First-principles data

| Crystal | Space group | Method | K0 [GPa] |
|---|---|---|---|
| ordered La3PTe0.5S1.5 | C2/m, No. 12 | r2SCAN+rVV10 | 78 |
| Fe2VSe4 | C2/m | r2SCAN | 31 |
| PbFCl-type PrOCl | P4/nmm | r2SCAN | 82 |
| CH4N6 | P2_1/c, No. 14 | r2SCAN+rVV10 | 20 |
| Rh2Cu2Zn | R-3m | PBEsol | 194 |